At the r2SCAN+U level, pyrophanite (MnTiO3) (for T = 300 K) shows a percentage ratio of third-order to harmonic forces under classical thermal sampling of 15, a 4ph percentage of the scattering rate of heat-carrying modes of 6 and a tunnelling contribution as a percentage of thermal conductivity of 6.
According to r2SCAN, GaAsO4 (space group C2221, orthorhombic) (for T = 600 K) has a percentage ratio of third-order to harmonic forces under classical thermal sampling of 21.
At the r2SCAN level, HfZrC2 (space group P4/mmm, tetragonal) (for T = 600 K) shows a percentage ratio of third-order to harmonic forces under classical thermal sampling of 13, a 4ph percentage of the scattering rate of heat-carrying modes of 9 and a tunnelling contribution as a percentage of thermal conductivity of 1.
At the r2SCAN level, IrGe (space group Pnma, orthorhombic) (for T = 300 K) shows a percentage ratio of third-order to harmonic forces under classical thermal sampling of 19, a 4ph percentage of the scattering rate of heat-carrying modes of 5 and a tunnelling contribution as a percentage of thermal conductivity of 3.
According to r2SCAN, FeSbS (space group P21/c, monoclinic) (for T = 300 K) has a percentage ratio of third-order to harmonic forces under classical thermal sampling of 13, a 4ph percentage of the scattering rate of heat-carrying modes of 2 and a tunnelling contribution as a percentage of thermal conductivity of 1.
At the r2SCAN level, Hf2Ge (space group I4/mcm, tetragonal) (for T = 600 K) shows a percentage ratio of third-order to harmonic forces under classical thermal sampling of 16, a 4ph percentage of the scattering rate of heat-carrying modes of 10 and a tunnelling contribution as a percentage of thermal conductivity of 1.
At the r2SCAN level, PdSO4 (space group C2/c, monoclinic) (for T = 600 K) shows a percentage ratio of third-order to harmonic forces under classical thermal sampling of 20, a 4ph percentage of the scattering rate of heat-carrying modes of 39 and a tunnelling contribution as a percentage of thermal conductivity of 14.
At the r2SCAN+rVV10 level, BiSbTe3 (space group P2/m) (at 300 K) shows a percentage ratio of third-order to harmonic forces under classical thermal sampling of 20, a 4ph percentage of the scattering rate of heat-carrying modes of 7 and a tunnelling contribution as a percentage of thermal conductivity of 10.
According to r2SCAN, Ca4Sn3GeN8 (space group R-3m, rhombohedral) (for T = 300 K) has a percentage ratio of third-order to harmonic forces under classical thermal sampling of 12 and a 4ph percentage of the scattering rate of heat-carrying modes of 16.
According to r2SCAN+rVV10, IrS4 (space group P21/c, monoclinic) (for T = 300 K) has a percentage ratio of third-order to harmonic forces under classical thermal sampling of 15, a 4ph percentage of the scattering rate of heat-carrying modes of 3 and a tunnelling contribution as a percentage of thermal conductivity of 1.
At the r2SCAN+U level, sarcopside-type Co3(PO4)2 (for T = 300 K) shows a percentage ratio of third-order to harmonic forces under classical thermal sampling of 14, a 4ph percentage of the scattering rate of heat-carrying modes of 7 and a tunnelling contribution as a percentage of thermal conductivity of 9.
At the r2SCAN level, CuO (space group P42/mmc, tetragonal) (for T = 300 K) shows a percentage ratio of third-order to harmonic forces under classical thermal sampling of 18, a 4ph percentage of the scattering rate of heat-carrying modes of 11 and a tunnelling contribution as a percentage of thermal conductivity of 1.